B1 strontium telluride (SrTe) / PET-OMAD-S (machine-learned potential) / mean linear thermal expansion coefficient at 300 K: 14.22 10⁻⁶/K / mean Grüneisen parameter at 300 K: 1.248 / heat capacity at constant pressure at 300 K: 49.72 J/(mol K) / entropy at 298.15 K: 92.26 J/(mol K)
CsCl-type LuAu / DFT-PBEsol / mean linear thermal expansion coefficient at 300 K: 12.54 10⁻⁶/K / mean Grüneisen parameter at 300 K: 2.070 / heat capacity at constant pressure at 300 K: 51.14 J/(mol K) / entropy at 298.15 K: 105.38 J/(mol K)
Mg₆BiSb₃ [Cm] / DFT-PBEsol / mean linear thermal expansion coefficient at 300 K: 17.34 10⁻⁶/K / mean Grüneisen parameter at 300 K: 1.524 / heat capacity at constant pressure at 300 K: 242.9 J/(mol K) / entropy at 298.15 K: 391.6 J/(mol K)
SrAgP [P6₃/mmc] / DFT-PBEsol / entropy at 298.15 K: 112.77 J/(mol K)
Ga3P2Sb [P3m1] / PET-OMAD-S (machine-learned potential) / entropy at 298.15 K: 187.56 J/(mol K)
AgAl₃ [Pm3̄m] / PET-OMAD-S (machine-learned potential) / lowest optical phonon at the zone centre (negative if imaginary): 114.0 cm⁻¹ / mean linear thermal expansion coefficient at 300 K: 19.08 10⁻⁶/K / mean Grüneisen parameter at 300 K: 2.183 / heat capacity at constant pressure at 300 K: 97.36 J/(mol K) / entropy at 298.15 K: 137.60 J/(mol K)
TlBiS₂ (thallium bismuth sulfide) [R3̄m] / DFT-PBEsol / lowest optical phonon at the zone centre (negative if imaginary): 43.11 cm⁻¹ / mean linear thermal expansion coefficient at 300 K: 19.29 10⁻⁶/K / mean Grüneisen parameter at 300 K: 1.802 / heat capacity at constant pressure at 300 K: 99.32 J/(mol K) / entropy at 298.15 K: 178.92 J/(mol K)
rock-salt zirconium nitride (ZrN) [Fm3̄m], under 2.5 GPa / PET-OMAD-S (machine-learned potential) / mean linear thermal expansion coefficient at 300 K: 6.402 10⁻⁶/K / mean Grüneisen parameter at 300 K: 1.754 / heat capacity at constant pressure at 300 K: 39.42 J/(mol K) / entropy at 298.15 K: 38.00 J/(mol K); vs lab value: ZrN (Fm-3m) at ambient pressure: linear thermal expansion coefficient 7.24 10⁻⁶/K (293 to 1373 K, 4.4% porosity), standard entropy 9.3 cal/(mol K) (298 K); ZrN (rock salt, Fm-3m) at ambient pressure: heat capacity 39.6 J/(mol K)
K2LaClF4 [P4/mmm] / r2SCAN+rVV10, quasi-harmonic to first order, at constant pressure / heat capacity at constant pressure at 300 K by r2SCAN: 189.6 J/(mol K)
Ca₃NTl [Pm3̄m] / PET-OMAD-S (machine-learned potential) / lowest optical phonon at the zone centre (negative if imaginary): 99.15 cm⁻¹ / mean linear thermal expansion coefficient at 300 K: 11.74 10⁻⁶/K / mean Grüneisen parameter at 300 K: 1.094 / heat capacity at constant pressure at 300 K: 118.05 J/(mol K) / entropy at 298.15 K: 173.75 J/(mol K)
hexagonal Li3Sb [P63/mmc] / DFT-PBEsol / lowest optical phonon at the zone centre (negative if imaginary): 54.07 cm⁻¹ / mean linear thermal expansion coefficient at 300 K: 17.94 10⁻⁶/K / thermal expansion coefficient across the c axis at 300 K: 20.90 10⁻⁶/K / thermal expansion coefficient along the c axis at 300 K: 12.02 10⁻⁶/K / mean Grüneisen parameter at 300 K: 0.846 / heat capacity at constant pressure at 300 K: 89.04 J/(mol K)
antiperovskite Ti₃InC [Pm3̄m] / DFT-PBEsol / lowest optical phonon at the zone centre (negative if imaginary): 169.2 cm⁻¹ / mean linear thermal expansion coefficient at 300 K: 6.783 10⁻⁶/K / mean Grüneisen parameter at 300 K: 1.356 / heat capacity at constant pressure at 300 K: 107.30 J/(mol K) / entropy at 298.15 K: 121.95 J/(mol K)
GeSiC₂ [P4̄m2] / DFT-PBEsol / entropy at 298.15 K: 46.00 J/(mol K)
hafnium nickel tin half-Heusler (HfNiSn) / PET-OMAD-S (machine-learned potential) / lowest optical phonon at the zone centre (negative if imaginary): 170.8 cm⁻¹ / mean linear thermal expansion coefficient at 300 K: 8.358 10⁻⁶/K / mean Grüneisen parameter at 300 K: 1.457 / heat capacity at constant pressure at 300 K: 71.70 J/(mol K) / entropy at 298.15 K: 102.09 J/(mol K)
KNbO2 [P63/mmc] / PET-OMAD-S (machine-learned potential) / lowest optical phonon at the zone centre (negative if imaginary): 67.37 cm⁻¹ / mean linear thermal expansion coefficient at 300 K: 10.00 10⁻⁶/K / thermal expansion coefficient across the c axis at 300 K: 8.135 10⁻⁶/K / thermal expansion coefficient along the c axis at 300 K: 13.74 10⁻⁶/K / mean Grüneisen parameter at 300 K: 1.588 / heat capacity at constant pressure at 300 K: 81.44 J/(mol K)
NaInSe2 [R-3m] / DFT-PBEsol / lowest optical phonon at the zone centre (negative if imaginary): 93.47 cm⁻¹ / mean linear thermal expansion coefficient at 300 K: 19.99 10⁻⁶/K / thermal expansion coefficient across the c axis at 300 K: 16.41 10⁻⁶/K / thermal expansion coefficient along the c axis at 300 K: 27.15 10⁻⁶/K / mean Grüneisen parameter at 300 K: 1.460 / heat capacity at constant pressure at 300 K: 99.12 J/(mol K)
Ca₃In₂N₄ [Pnnm] / a learned potential, harmonic, on a structure that the potential relaxed and DFT didn't / ratio of the lowest phonon gap's upper edge to its lower (1 if there is no gap) by a learned potential: 1 / zero-point energy by a learned potential: 53.9 meV per atom / vibrational entropy at 298 K by a learned potential: 210.6 J/(mol K)
LiMg [P-6m2] / PET-OMAD-S (machine-learned potential) / entropy at 298.15 K: 56.30 J/(mol K)
Ti3N4 [C2/m] / a learned potential, harmonic, on a structure that the potential relaxed and DFT didn't / ratio of the lowest phonon gap's upper edge to its lower (1 if there is no gap) by a learned potential: 1 / zero-point energy by a learned potential: 78.9 meV per atom / vibrational entropy at 298 K by a learned potential: 100.8 J/(mol K)
KIO3 [P212121] / a learned potential, harmonic, on a structure that the potential relaxed and DFT didn't / ratio of the lowest phonon gap's upper edge to its lower (1 if there is no gap) by a learned potential: 1.46 / zero-point energy by a learned potential: 55.4 meV per atom / vibrational entropy at 298 K by a learned potential: 143.5 J/(mol K); vs lab value: KIO3 (P1): standard entropy 151.5 J/(mol K) (298 K)
NaUVO₆ [Cmcm] / PET-OMat, harmonic, at constant volume, on a structure that the potential relaxed and DFT didn't / harmonic heat capacity at 298 K by a learned potential: 175.5 J/(mol K)
P (phosphorus) [R3̄m] / r2SCAN+rVV10, harmonic / ratio of the lowest phonon gap's upper edge to its lower (1 if there is no gap) by r2SCAN: 1 / zero-point energy by r2SCAN: 48.1 meV per atom / vibrational entropy at 298 K by r2SCAN: 23.0 J/(mol K) / harmonic heat capacity at 298 K by r2SCAN: 21.7 J/(mol K); vs lab value: P (yellow (white) phosphorus, I-43m): standard entropy 41.09 J/(mol K) (298.15 K); P (α-white, I-43m): heat capacity 23.84 J/(mol K) (298 K)
Li3Br2Cl [P-3m1] / r2SCAN, quasi-harmonic to first order, at constant pressure / heat capacity at constant pressure at 300 K by r2SCAN: 157.8 J/(mol K)
PrAu2Si2 [I4/mmm] / PBEsol, harmonic / vibrational entropy at 298 K by PBEsol: 186.0 J/(mol K) / lowest phonon among the waves that double the cell (negative if imaginary) by PBEsol: 53 cm⁻¹ / highest phonon at Γ without the LO shift by PBEsol: 433 cm⁻¹ / mean phonon frequency by PBEsol: 165 cm⁻¹ / zero-point energy by PBEsol: 30.8 meV per atom / ratio of the lowest phonon gap's upper edge to its lower (1 if there is no gap) by PBEsol: 1.66